DFT results

Formula & Symmetry & Case & Theory & Result \\
\hline
Mg$_2$GaSn & No. 139 & same cell size and shape as Mg$_2$AlSn & LDA & density of states within about 0.2 eV of the Fermi level 0.400 states/eV per atom; mean Fermi velocity 12.86 10⁵ m/s \\
NbNiSi & No. 129 & - & MS-B86bl & density of states within about 0.2 eV of the Fermi level 0.794 states/eV per atom \\
Ni$_2$SnTe$_2$ & No. 194 & 2D sheet, 2-layer & rev-vdW-DF2 & density of states within about 0.2 eV of the Fermi level 0.633 states/eV per atom \\
MgMn$_2$P$_2$ & No. 164 & - & HSE06 & density of states within about 0.2 eV of the Fermi level 0.043 states/eV per atom; spin polarisation near the Fermi level 5.24 %; largest spin moment on one atom 4.494 μB \\
Pd$_5$SnPb & No. 123 & +1% [001] uniaxial strain & r2SCAN & density of states within about 0.2 eV of the Fermi level 0.253 states/eV per atom; energy relative to the unstrained cell 0.452 meV/atom; uniaxial stress, positive in tension 0.854 GPa \\
RhIr2Te6 & C2/m & - & TASK & density of states within about 0.2 eV of the Fermi level 0.213 states/eV per atom \\
MoSi2-type Au$_2$Al & No. 139 & ε$_{biax}$ = +1% in the (001) plane, all other strains zero & PBEsol & density of states within about 0.2 eV of the Fermi level 0.245 states/eV per atom; mean Fermi velocity 11.45 10⁵ m/s; energy relative to the unstrained cell 3.058 meV/atom; mean in-plane stress, positive in tension 2.943 GPa \\
EuSrTi2O6 & I-42m & at 4 GPa & PBEsol & density of states within about 0.2 eV of the Fermi level 1.039 states/eV per atom; spin polarisation near the Fermi level 86.67 %; largest spin moment on one atom 6.424 μB \\
Ca$_6$PtAg & No. 38 & - & AM05 & density of states within about 0.2 eV of the Fermi level 0.782 states/eV per atom \\
titanium monosilicide (TiSi) & - & film, in (010) orientation,, thickness ≈ 8 Å & PBEsol & density of states within about 0.2 eV of the Fermi level 0.848 states/eV per atom \\
ReMoPAs$_3$ & No. 8 & - & PBEsol & density of states within about 0.2 eV of the Fermi level 0.452 states/eV per atom \\
ScNbCo$_2$ & No. 123 & (110)-oriented surface, film thickness 4.3 Å & r2SCAN & density of states within about 0.2 eV of the Fermi level 0.788 states/eV per atom; spin polarisation near the Fermi level -4.55 %; largest spin moment on one atom 0.716 μB \\